Calculated properties

| Crystal | Symmetry | Theory | Result |
|---|---|---|---|
| TiNbMoSi | P4mm, No. 99 | DFT-r2SCAN | volume of the conventional unit cell (Z = 1) 62.67 Å³ |
| 1T-hafnium disulfide | P3̄m1, No. 164 | DFT (LDA) | unit-cell volume 62.17 Å³; number of atoms in the cell 3; volume per atom 20.72 Å³ |
| CdPo | F-43m | r²SCAN+rVV10 | cell volume (8 atoms) 301.6 Å³ |
| AgCd₂GaS₄ | Pmn2₁, No. 31 | r²SCANh | unit cell volume (16 atoms) 374.7 Å³; volume per atom 23.42 Å³ |
| silver plumbite | C2/c, No. 15 | CHGNet 0.3.0 (machine-learned potential) | cell volume V 370.4 Å³; number of atoms in the cell 20; volume per atom 18.52 Å³ |
| SmCo4Cd2 | Fmmm | DFT-PBE | cell volume 967.1 Å³; number of formula units Z 8 |
| Ba2SnBi2 | Immm | SevenNet-0 (machine-learned potential) | unit-cell volume (10 atoms) 394.1 Å³ |
| Y₂Ni₄AlGe₃ | P4̄m2, No. 115 | r²SCAN+rVV10 | volume of the unit cell 156.0 Å³; number of atoms in the cell 10 |
| CrAl₃ | I4/mmm, No. 139 | DFT-PBEsol | cell volume 113.1 Å³; number of formula units Z 2 |
| MnCr₂O₅ | C2/c, No. 15 | DFT-r2SCAN | cell volume V (32 atoms) 309.8 Å³; volume per atom 9.680 Å³ |
| TlBi₂ | P6/mmm, No. 191 | DFT-PBEsol | conventional cell volume (Z = 1) 91.80 Å³ |
| Ni₃Pd | Fm3̄m, No. 225 | MACE-MPA-0 (machine-learned potential) | cell volume V (16 atoms) 195.2 Å³ |
| niobium phosphide | P6₃/mmc, No. 194 | DFT-PBEsol | volume of the conventional unit cell 62.05 Å³; number of formula units Z 2 |
| CsNaPdH2 | I4mm | r²SCAN+D3(BJ)-ATM | unit-cell volume 218.5 Å³; number of formula units Z 2; volume per atom 21.85 Å³ |
| 2H-niobium diselenide | P6₃/mmc, No. 194 | rev-vdW-DF2 | conventional cell volume (Z = 2) 133.4 Å³; volume per atom 22.24 Å³ |
| Rb₂AgNbO₄ | I4̄2m, No. 121 | DFT-HSE06 | conventional cell volume (Z = 2) 336.0 Å³ |